Formula & Space group & Method & RPBE adsorption energy of H [eV] \\
\hline
Sc5O2(510) surface & C2/c & RPBE & -1.12 \\
alpha-Rh2As(110) surface & - & RPBE & -0.31 \\